Calculated properties

HSE06, as a correction to r²SCAN gives a (010)-oriented surface of Tb2GaAlO6 (P21/c) (against: GaN) (remark: 4f levels left out) a surface HSE06 ionisation potential (IP) of 7.76 eV and a surface EA (HSE06) of 0.89 eV.